Calculated properties

formula & symmetry & method & result \\
\hline
Cu$_2$S$_2$Se$_2$W & Cmm2 & PET-MAD-S 1.6+D3(BJ) (machine-learned potential) & volume of the conventional unit cell (Z = 2) 317.2 Å³; volume per atom 22.66 Å³ \\
AgCu$_2$Pd$_4$ & R$\bar{3}$m & r2SCAN & volume of the conventional unit cell (hexagonal axes) 301.8 Å³; number of formula units Z 3 \\
BaKO$_6$WY & F$\bar{4}$3m & HSE06 & volume of the conventional unit cell 577.2 Å³; number of atoms in the cell 40 \\
Br$_3$Cl$_3$Sc$_2$ & R3 & SevenNet-0+D3(BJ) (machine-learned potential) & volume of the conventional unit cell (hexagonal axes) 660.2 Å³; number of formula units Z 3 \\